formula; symmetry; theory; result; experiment
Sc2TeSe2; No. 71; r²SCAN; "mean electronic permittivity 9.80; mean static permittivity 20.2; mean polar phonon 34 meV; mean phonon 19 meV"; -
Bi2Ge2Te5; R3m; r²SCAN+rVV10 and r²SCAN; mean electronic permittivity 30.77; -
TiRuIrAl; No. 216; r²SCAN; mean electronic permittivity 31.07; -
HfSe3; No. 11; r²SCAN; "mean electronic permittivity 9.30; mean static permittivity 12.5; mean polar phonon 22 meV; mean phonon 18 meV"; -
cubic CaTiO3; -; r²SCAN; mean electronic permittivity 5.58; CaTiO3 (Pnma): electronic permittivity = 6 (from n squared)
Cu6SnWSe8; No. 216; r²SCAN; mean electronic permittivity 9.23; -
CaMgSnF6; No. 149; r²SCAN; mean electronic permittivity 2.49; -